* Sr2MgAu4In3 (space group P-4m2): r2SCAN energy above hull 41 meV/atom, cohesive energy 3.24 eV/atom, states at Fermi level 0.54 per eV per atom, unenhanced Sommerfeld coefficient 12.7 mJ/(mol K²), density 8.89 g/cm³, formation energy with spin-orbit coupling -0.636 eV/atom
* Ti3AlN (space group R-3m): PBEsol+DMFT electronic heat capacity coefficient γ 12.125 mJ/(mol K²)